Simulation summary

Ba2HfO4 (I4/mmm) was studied in r²SCAN+SOC, where its atomic volume equals 16.7 A^3/atom.

Within HSE, yttrium disulfide (C2/m) is found to have an atomic volume of 22.8 A^3/atom.

Within r²SCAN+D3(BJ), CsRb3P2Br10 (Pmm2) (at 1.5 GPa) is found to have an atomic volume of 32.4 A^3/atom.

Within r²SCAN, Sc2NiIn8 (P4/mmm) is found to have an atomic volume of 21.7 A^3/atom.

Within r²SCAN, CaTa3O6 (Immm) is found to have an atomic volume of 12.0 A^3/atom.

Ba3PuNb2O9 (P-3m1) was studied in r²SCAN+U, where its atomic volume equals 15.2 A^3/atom.

Within r²SCAN+rVV10, La7RuCl12 (R-3) is found to have an atomic volume of 31.5 A^3/atom.

LaPt5As (P4/mmm) was studied in OFR2, where its atomic volume equals 17.7 A^3/atom.